Computed values

Calculations on Ti$_2$RuAl$_3$ (No. 194) with r2SCAN meta-GGA yield a quadrupole coupling size (Ru) of 22.2 MHz, a highest NQR line (Ru) of 6.67 MHz, a field gradient Vzz (Al) of -1.75 ×10²¹ V/m², a field gradient's asymmetry (Al) of 0.86, a quadrupole coupling size (Al) of 6.21 MHz and a highest NQR line (Al) of 1.68 MHz. Calculations on Bi$_4$TaO$_8$Cl (No. 123) with r2SCAN meta-GGA yield a quadrupole coupling size (Cl) of 1.58 MHz and a highest NQR line (Cl) of 0.792 MHz. With r2SCAN meta-GGA, we obtain for BaSrPd$_2$As$_4$ (No. 38) a quadrupole coupling size (Sr) of 6.69 MHz and a highest NQR line (Sr) of 1.07 MHz. With r2SCAN+rVV10, we obtain for K2Cr2AsSe6 (C2/m) a quadrupole coupling size (Cr) of 3.00 MHz, a highest NQR line (Cr) of 1.50 MHz, a field gradient Vzz (As) of -1.43 ×10²¹ V/m², a field gradient's asymmetry (As) of 0.34, a quadrupole coupling size (As) of 10.7 MHz and a highest NQR line (As) of 5.47 MHz. Calculations on BiSb (No. 166) with r2SCAN+rVV10 yield a quadrupole coupling size (Sb) of 60.0 MHz and a highest NQR line (Sb) of 18.0 MHz. Calculations on Au$_2$HfAl (No. 194) with r2SCAN meta-GGA yield a quadrupole coupling size (Al) of 6.63 MHz and a highest NQR line (Al) of 1.99 MHz. Calculations on RbLuMnSe$_3$ (No. 63) with r2SCAN+rVV10 yield a quadrupole coupling size (Lu) of 734 MHz, a highest NQR line (Lu) of 156 MHz, a field gradient Vzz (Mn) of -3.12 ×10²¹ V/m², a field gradient's asymmetry (Mn) of 0.01, a quadrupole coupling size (Mn) of 24.9 MHz and a highest NQR line (Mn) of 7.48 MHz. With r2SCAN meta-GGA, we obtain for Ba$_2$La$_2$Ge$_4$O$_{13}$ (No. 15) a quadrupole coupling size (La) of 30.5 MHz and a highest NQR line (La) of 5.95 MHz. With r2SCAN meta-GGA, we obtain for trirutile MgSb$_2$O$_6$ a quadrupole coupling size (Sb) of 57.6 MHz and a highest NQR line (Sb) of 17.1 MHz. With r2SCAN+rVV10, we obtain for ZrTiTe3 (Cmc21) a quadrupole coupling size (Ti) of 17.8 MHz and a highest NQR line (Ti) of 3.72 MHz. Calculations on Ba$_5$GeBi$_2$ (No. 62) with r2SCAN+rVV10 yield a quadrupole coupling size (Bi) of 106 MHz and a highest NQR line (Bi) of 16.6 MHz. With r2SCAN meta-GGA, we obtain for Mn$_2$Pd$_5$In (No. 55) a quadrupole coupling size (In) of 87.5 MHz and a highest NQR line (In) of 13.4 MHz. With r2SCAN+rVV10, we obtain for K₆O₂Rb (Ibam) a quadrupole coupling size (O) of 2.12 MHz and a highest NQR line (O) of 0.631 MHz. With r2SCAN meta-GGA, we obtain for LaPdCuAl2 (P4/nmm) a quadrupole coupling size (Pd) of 14.1 MHz, a highest NQR line (Pd) of 4.23 MHz, a field gradient Vzz (Cu) of 0.76 ×10²¹ V/m², a field gradient's asymmetry (Cu) of 0.00, a quadrupole coupling size (Cu) of 4.05 MHz and a highest NQR line (Cu) of 2.03 MHz. Calculations on YPd$_3$AuB (No. 191) with r2SCAN meta-GGA yield a quadrupole coupling size (B) of 0.457 MHz and a highest NQR line (B) of 0.228 MHz. With r2SCAN+U+rVV10, we obtain for MnMo$_2$O$_8$ (No. 2) a quadrupole coupling size (Mo) of 3.45 MHz and a highest NQR line (Mo) of 1.03 MHz.